{"compound": "tetragonal Nb7Pt", "space_group": "#139", "system": "in the unit cell of V7Pt", "method": "PBEsol", "lowest optical phonon at the zone centre (negative if imaginary) [cm⁻¹]": 169.9}
{"compound": "rhombohedral ordered Zr0.5Ti0.5C", "space_group": "#166", "method": "r2SCAN", "quadrupole coupling size (Ti) [MHz]": 2.18, "highest NQR line (Ti) [MHz]": 0.468, "field gradient Vzz (C) [×10²¹ V/m²]": 0.09, "field gradient's asymmetry (C)": 0.00}
{"compound": "tetragonal C4H8Br4Si", "space_group": "#114", "method": "r²SCAN+rVV10", "mean electron mass [electron masses]": 1.50}
{"compound": "Hg3MoO4", "space_group": "P2/c", "method": "derived from perturbation theory for the dielectric response (r²SCAN)", "birefringence within the layers": 1.06}
{"compound": "orthorhombic Si2N2O", "space_group": "#36", "system": "pair made of an O antisite on the N site and the Si vacancy", "method": "HSE06", "remark": "O_N–v_Si can rearrange into a lower defect; the host may rearrange around v_Si(-2); v_Si can rearrange into a lower defect", "binding energy (positive if they attract) (Fermi level at mid-gap) [eV]": 3.90}
{"compound": "orthorhombic Mg2GaSi", "space_group": "#38", "method": "r2SCAN", "reflectance (450 nm) [%]": 63, "reflectance (550 nm) [%]": 53, "reflectance (633 nm) [%]": 45, "reflectance (650 nm) [%]": 44}
{"compound": "Fe2NiB2", "space_group": "P4/mbm", "method": "r2SCAN", "field gradient Vzz (Fe) [×10²¹ V/m²]": 0.18, "field gradient's asymmetry (Fe)": 0.96, "field gradient Vzz (Ni) [×10²¹ V/m²]": -2.62, "field gradient's asymmetry (Ni)": 0.00, "quadrupole coupling size (Ni) [MHz]": 10.3, "highest NQR line (Ni) [MHz]": 5.13}
{"compound": "tetragonal CrGaAl", "space_group": "#131", "method": "r2SCAN", "states at the Fermi level [per eV per atom]": 0.48}